Computed values

monoclinic Zr4S5TeSe2 [No. 8]
functional: optB88-vdW
unit cell volume: 598.6 Å³
number of formula units Z: 2

HfZrGe2O8 [I-4m2]
functional: RPBE+U
unit cell volume: 293.2 Å³
number of formula units Z: 2

rhombohedral TaLuC2 [No. 166]
functional: DFT-PBEsol
unit cell volume (hexagonal axes, 12 atoms): 145.8 Å³
volume per atom: 12.15 Å³

InAlCO [P63mc]
functional: DFT (r2SCAN)
unit cell volume: 98.55 Å³
number of atoms in the cell: 8

Heusler GaCo2Fe
functional: DFT-PBEsol
unit-cell volume (16 atoms): 179.1 Å³

La8Te [P-62m]
functional: DFT-PBEsol
unit-cell volume (Z = 1): 304.2 Å³
volume per atom: 33.80 Å³

tetragonal BiAgRb2Cl6 [No. 87]
functional: r2SCAN+rVV10
cell volume V: 587.4 Å³
number of formula units Z: 2

orthorhombic P3Cl [No. 36]
functional: rVV10
cell volume: 342.2 Å³
number of atoms in the cell: 16
volume per atom: 21.39 Å³

trigonal BAl2P3 [No. 156]
functional: DFT-PBEsol
volume of the unit cell: 104.7 Å³
number of formula units Z: 1

orthorhombic FeCuBaF6 [No. 19]
functional: r2SCAN+U
cell volume (36 atoms): 513.0 Å³
volume per atom: 14.25 Å³

monoclinic AuAsCO [No. 11]
functional: rVV10
volume of the unit cell (Z = 2): 172.1 Å³

RhTe [P63/mmc]
functional: r2SCAN+rVV10
unit-cell volume: 78.96 Å³
number of formula units Z: 2

tetragonal Pt4Cu [No. 87]
functional: r2SCAN-L
conventional cell volume: 150.0 Å³
number of atoms in the cell: 10

tetragonal SnIr2CsAs [No. 107]
functional: DFT (r2SCAN)
conventional cell volume: 266.4 Å³
number of atoms in the cell: 10

cubic SnY3C [No. 221]
functional: r2SCAN+rVV10
unit cell volume: 115.6 Å³
number of atoms in the cell: 5

pyrochlore Mn2Lu2O7
functional: r2SCAN+U
unit-cell volume: 944.2 Å³
number of atoms in the cell: 88

orthorhombic In2AlCu2Ni2 [No. 38]
functional: PET-OMat-S (machine-learned potential)
volume of the conventional unit cell: 405.8 Å³
number of atoms in the cell: 28
volume per atom: 14.49 Å³

triclinic SbSe2S3F [No. 1]
functional: HSE06+D3(BJ)
volume of the unit cell: 166.5 Å³
number of formula units Z: 1
volume per atom: 23.79 Å³

tetragonal Pd2GdO4 [No. 88]
functional: DFT (r2SCAN)
volume of the unit cell (28 atoms): 338.0 Å³

AlInGa2Sb4 [Pm]
functional: PET-MAD-S 1.6 (machine-learned potential)
conventional cell volume (8 atoms): 244.4 Å³

Ruddlesden-Popper TiSr2O4 [No. 139]
functional: hybrid DFT (HSE06)
cell volume (Z = 2): 189.1 Å³

HgMg3O4 [P-4m2]
functional: DFT (r2SCAN)
cell volume: 105.0 Å³
number of atoms in the cell: 8

tetragonal GaIn3Te4 [No. 97]
functional: PET-OMAD-S (machine-learned potential)
cell volume V: 470.8 Å³
number of formula units Z: 2

rhombohedral ZnCd3S2Te2 [No. 160]
functional: Stillinger-Weber (force field)
unit cell volume (hexagonal axes): 667.0 Å³
number of formula units Z: 3

MgZnHg4Se6 [Cm]
functional: DFT-PBEsol
unit-cell volume (24 atoms): 654.9 Å³

tetragonal SnMgP2 [No. 122]
functional: DFT (r2SCAN)
unit cell volume: 399.5 Å³
number of formula units Z: 4
volume per atom: 24.97 Å³

orthorhombic BiSeCl [No. 59]
functional: rVV10
cell volume V (Z = 2): 183.6 Å³

cubic AlLaO3
functional: LAK
volume of the unit cell (Z = 1): 55.40 Å³

melilite-type MnBa2Si2O7
functional: hybrid DFT (HSE06)
cell volume V (Z = 2): 375.6 Å³

tetragonal Ga2Rh4CrMg [No. 123]
functional: SevenNet-l3i5 (machine-learned potential)
unit-cell volume (Z = 1): 112.9 Å³

orthorhombic Ga2SrS4 [No. 70]
functional: AM05
unit-cell volume: 5239 Å³
number of formula units Z: 32

trigonal Ta2CN [No. 164]
functional: DFT (r2SCAN)
cell volume: 130.7 Å³
number of atoms in the cell: 12